First-principles data

ordered Zr0.5Ti0.5Se2 in P2/m | LDA | DOS within ~0.4 eV of EF: 0.291 states/eV per atom
corundum-type dititanium trioxide | r2SCAN (remark: doubtful: the average over energy may be far from the value at the Fermi level itself, and can even change the other way) | DOS within ~0.4 eV of EF: 0.534 states/eV per atom
HfPt4Se10 in P-3m1, neutral v_{Se} center (site 2 of 5), 45-atom cell | mBEEF | DOS within ~0.4 eV of EF: 0.187 states/eV per atom
Sc3Bi2Se in C2/m, neutral v_{Bi} center (site 3 of 3), 36-atom cell | HSE06 | DOS within ~0.4 eV of EF: 0.384 states/eV per atom
NbV3Mo2Si2 in Pmm2 | PBEsol | DOS within ~0.4 eV of EF: 0.780 states/eV per atom | G_VRH: 122.4 GPa | isotropic Young's modulus in the Voigt–Reuss–Hill (VRH) scheme: 311.0 GPa | maximum phonon frequency at Γ (simulation cell): 356.3 cm-1 | mixing energy relative to V2MoSi and Nb2MoSi in the P42/mmc structure: 17.27 meV/atom | polycrystalline Poisson's ratio ν (Hill average): 0.271
Fe5Ni6Al in Immm, +0.75% uniaxial strain along [001] | HSE06 | DOS within ~0.4 eV of EF: 0.279 states/eV per atom | spin polarization P close to the Fermi level: -24.17 % | highest spin magnetic moment among all atomic sites: 3.347 Bohr magnetons
NaTi7Al4N4 in Aem2, far pair | r2SCAN | DOS within ~0.4 eV of EF: 0.384 states/eV per atom
Y3Co7Cu2 in R-3m | HSE06 | DOS within ~0.4 eV of EF: 0.431 states/eV per atom | spin polarization P close to the Fermi level: -4.89 % | highest spin magnetic moment among all atomic sites: 1.992 Bohr magnetons
simple hexagonal Si in P6/mmm, started as P6/mmm | PBEsol | DOS within ~0.4 eV of EF: 0.374 states/eV per atom
Y3Au2Al in P4/mmm, neutral Al_{Au} center, 24-atom cell | TM | DOS within ~0.4 eV of EF: 0.643 states/eV per atom
ordered Mg0.5Zn0.5Zr2 in P4/mmm | vdW-DF2 (remark: doubtful: it relaxed to a cell whose proportions differ from the given one's by over 8%) | DOS within ~0.4 eV of EF: 1.057 states/eV per atom
CuGaSn2O6 in R3, neutral Cu_{Ga} center, 40-atom cell | TM (remark: doubtful: a missing or small moment may come from starting with too little spin, or none) | DOS within ~0.4 eV of EF: 0.684 states/eV per atom
Ba4Zn4N in I4/mmm, K_{Ba} center, 1 in 16 | r2SCAN | DOS within ~0.4 eV of EF: 0.685 states/eV per atom
NiZnAs in F-43m, neutral Ni-on-As antisite, 24-atom cell | WC | DOS within ~0.4 eV of EF: 0.534 states/eV per atom
Mg6YAg4 in P-6m2, In substituting for Mg (13-fold site), 1 in 18 | LDA | DOS within ~0.4 eV of EF: 0.438 states/eV per atom
TiRu in P4/mmm | optB88-vdW | DOS within ~0.4 eV of EF: 0.331 states/eV per atom